Simulation summary

Compound  Space group  Functional  Result
MgZn4Fe4Rh3O16  C2/m  HSE06  unit cell volume (56 atoms) 601.4 Å³; volume per atom 10.74 Å³
AuCu3-type LaPd$_{3}$  -  PBE  unit cell volume (4 atoms) 76.96 Å³; volume per atom 19.24 Å³
cubic HfO$_{2}$  Fm$\bar{3}$m  PBE  unit cell volume 129.3 Å³; number of formula units Z 4
Gd$_{2}$NiZn$_{3}$  Pmm2  r2SCAN  unit cell volume 117.7 Å³; number of atoms in the cell 6; volume per atom 19.61 Å³
PdNiSn  P$\bar{6}$2m  MACE-MPA-0 (machine-learned potential)  unit cell volume 142.8 Å³; number of atoms in the cell 9; volume per atom 15.87 Å³
Ca$_{3}$Ga$_{4}$O$_{9}$  Cmm2  HSE06  unit cell volume (Z = 6) 1288 Å³
B19 MoPt  -  PBEsol  unit cell volume (Z = 2) 59.50 Å³
InGaTe$_{2}$  R3m  HSE06+D3  unit cell volume (hexagonal axes) 372.0 Å³; number of formula units Z 3
zinc-blende SiGe  -  PBEsol  unit cell volume (8 atoms) 171.6 Å³
NaCd2AlSe4  I-42m  r²SCAN+rVV10  unit cell volume 434.6 Å³; number of atoms in the cell 16
InAlPSb  P222$_{1}$  rev-vdW-DF2  unit cell volume 220.5 Å³; number of atoms in the cell 8
SrVZnF$_{6}$  P312  MACE-MPA-0+D3(BJ) (machine-learned potential)  unit cell volume 133.7 Å³; number of atoms in the cell 9; volume per atom 14.86 Å³
SnNbSe$_{2}$  P$\bar{6}$m2  r2SCAN  unit cell volume (4 atoms) 95.04 Å³
Li$_{9}$SbAs$_{2}$  Immm  r2SCAN  unit cell volume (24 atoms) 369.0 Å³
SnGe$_{3}$  P$\bar{4}$m2  PET-OMAD-S (machine-learned potential)  unit cell volume 102.5 Å³; number of formula units Z 1; volume per atom 25.63 Å³
alpha-As$_{2}$Te$_{3}$  -  rVV10  unit cell volume 613.2 Å³; number of atoms in the cell 20
ZnSeO$_{3}$  Pnma  r²SCAN+rVV10  unit cell volume 225.4 Å³; number of formula units Z 4
Ni$_{14}$PdCu  Amm2  r2SCAN  unit cell volume 350.4 Å³; number of formula units Z 2
Ti3C2Si  P63/mmc  CHGNet 0.3.0 (machine-learned potential)  unit cell volume (Z = 2) 144.4 Å³; volume per atom 12.04 Å³
In$_{2}$S$_{2}$Se  I4$_{1}$md  PET-OMat-S (machine-learned potential)  unit cell volume 649.4 Å³; number of atoms in the cell 20
α-GaF$_{3}$  -  r2SCAN  unit cell volume (hexagonal axes) 276.5 Å³; number of formula units Z 6
HfZrV$_{2}$Ge$_{2}$  I4mm  r²SCAN+SOC  unit cell volume 199.7 Å³; number of formula units Z 2
Cs$_{3}$AtO$_{4}$  Imm2  r²SCAN+rVV10  unit cell volume 403.5 Å³; number of atoms in the cell 16; volume per atom 25.22 Å³
Al$_{2}$SbBi  I$\bar{4}$2d  PBEsol  unit cell volume (Z = 4) 488.4 Å³; volume per atom 30.52 Å³